Within HSE06+BSE, orthorhombic zinc silicon nitride (Pna21) is found to have a refractive index at 589 nm with excitons of 2.297. Measurements on ZnSiN2 (Pna21) find a refractive index of 2.18 (film, at 676.4 nm, in the basal plane, TM guided mode, assumed to be n_y). Within HSE06+BSE, AgCaH6Rh (F-43m) (+0.75% uniaxial strain along [001]) is found to have a refractive index at 589 nm with excitons of 2.474. CaO2Sr (I41/amd) was studied in HSE06+BSE, where its refractive index at 589 nm with excitons equals 1.993. Within HSE06+BSE, CIn3N3Si (Pm) (on the lattice of Ga3SiCN3) is found to have a refractive index at 589 nm with excitons of 2.534. Within HSE06+BSE, CaMgSn2O6 (Pmn21) is found to have a refractive index at 589 nm with excitons of 2.028. Within G0W0+BSE, BaO6PtSe (P312) (on the lattice of BaPtTeO6) is found to have a refractive index at 589 nm with excitons of 2.152. Within HSE06+BSE, Hf3N8Si3 (R-3m) is found to have a refractive index at 589 nm with excitons of 2.791.